| crystal | symmetry | case | functional | remark | result |
|---|---|---|---|---|---|
| AlScN2 | R-3m | -0.8% [11-20] uniaxial strain | optB88-vdW | - | energy relative to the unstrained cell 0.829 meV/atom; uniaxial stress, positive in tension -3.175 GPa |
| Fe7Al | I4/mmm | +2.4% biaxial strain in the (001) plane | LDA | - | energy relative to the unstrained cell 9.396 meV/atom; mean in-plane stress, positive in tension 5.702 GPa |
| fluorite-type In2Au | - | -1.5% [111] uniaxial strain | PET-MAD-S 1.6 (machine-learned potential) | - | energy relative to the unstrained cell 0.905 meV/atom; uniaxial stress, positive in tension -0.786 GPa |
| V6ZrHfGe4 | Amm2 | biaxially strained by +2.4% in the (001) plane, cell otherwise fixed | HSE06 | - | energy relative to the unstrained cell 20.43 meV/atom; mean in-plane stress, positive in tension 8.506 GPa |
| monoclinic wolframite NbScO4 | - | -1% [001] uniaxial strain | MACE-MPA-0+D3(BJ) (machine-learned potential) | - | energy relative to the unstrained cell 0.751 meV/atom; uniaxial stress, positive in tension -2.023 GPa |
| Y6C3Se2S | C2/m | +1.5% biaxial strain in the (001) plane | r²SCAN+D3(BJ)-ATM | - | energy relative to the unstrained cell 6.299 meV/atom; mean in-plane stress, positive in tension 3.367 GPa |
| RhCaO6Br | P312 | +1.2% (0001) biaxial strain | PBEsol | - | energy relative to the unstrained cell 2.942 meV/atom; mean in-plane stress, positive in tension 3.249 GPa |
| Ru3IrZr2 | R-3m | +0.75% (0001) biaxial strain | PBEsol | - | energy relative to the unstrained cell 1.932 meV/atom; mean in-plane stress, positive in tension 3.036 GPa |
| LuIrAl | P-62m | -3.6% biaxial strain in the (0001) plane | HSE06 | doubtful | energy relative to the unstrained cell 5.560 meV/atom |
| Zn3CdSeTe3 | Amm2 | biaxially strained by +1% in the (010) plane, cell otherwise fixed | PBEsol | - | energy relative to the unstrained cell 2.020 meV/atom; mean in-plane stress, positive in tension 1.134 GPa |
| 27R-SiC | - | uniaxial strain ∥ [0001]: +2%, transverse dimensions constant | r²SCAN | - | energy relative to the unstrained cell 7.187 meV/atom; uniaxial stress, positive in tension 10.96 GPa |
| CoB | I41/amd | +0.5% (001) biaxial strain | r²SCAN | - | energy relative to the unstrained cell 0.594 meV/atom; mean in-plane stress, positive in tension 2.508 GPa |
| RuCo2Si2 | I4/mmm | biaxially strained by +2% in the (001) plane, cell otherwise fixed | PET-OMat-S (machine-learned potential) | - | energy relative to the unstrained cell 11.88 meV/atom; mean in-plane stress, positive in tension 7.398 GPa |
| Pb3SnSe3Te | R3m | -3% biaxial strain in the (0001) plane | PBEsol | - | energy relative to the unstrained cell 11.34 meV/atom; mean in-plane stress, positive in tension -2.119 GPa |
| InAl2NAs2 | Imm2 | -2.25% biaxial strain in the (100) plane | r²SCAN | - | energy relative to the unstrained cell 12.07 meV/atom; mean in-plane stress, positive in tension -4.415 GPa |
| TiZrBa2N4 | P4mm | +2.4% (001) biaxial strain | LAK | - | energy relative to the unstrained cell 12.92 meV/atom; mean in-plane stress, positive in tension 4.960 GPa |
| Na2GeMoN4 | I-4 | -0.8% [001] uniaxial strain | PBEsol | - | energy relative to the unstrained cell 0.146 meV/atom; uniaxial stress, positive in tension -0.410 GPa |
| Ga2Rb2SiGe | P-6m2 | +2% (0001) biaxial strain | r²SCAN | - | energy relative to the unstrained cell 8.891 meV/atom; mean in-plane stress, positive in tension 2.297 GPa |
| BaHgSe2 | Amm2 | +1% uniaxial strain along [100] | PET-MAD-S 1.6 (machine-learned potential) | - | energy relative to the unstrained cell 0.451 meV/atom; uniaxial stress, positive in tension 0.458 GPa |
| AlCdSbSe | R3m | -1% (0001) biaxial strain | MACE-MPA-0+D3(BJ) (machine-learned potential) | - | energy relative to the unstrained cell 1.563 meV/atom; mean in-plane stress, positive in tension -0.894 GPa |
| Al5P4As | I-4m2 | -2.4% [100] uniaxial strain | PET-OMAD-S (machine-learned potential) | - | energy relative to the unstrained cell 4.424 meV/atom; uniaxial stress, positive in tension -2.793 GPa |
| Fe5Ni | P4/mmm | -3% uniaxial strain along [001] | PET-OMat-S (machine-learned potential) | not the ground state | energy relative to the unstrained cell -0.727 meV/atom; uniaxial stress, positive in tension 2.632 GPa |
| Al2CuTi2 | R3m | -2% [0001] uniaxial strain | PET-OMAD-S (machine-learned potential) | - | energy relative to the unstrained cell 3.473 meV/atom; uniaxial stress, positive in tension -3.558 GPa |
| K2YO6I | Fm-3m | +2% biaxial strain in the (001) plane | r²SCAN | - | energy relative to the unstrained cell 9.916 meV/atom; mean in-plane stress, positive in tension 5.404 GPa |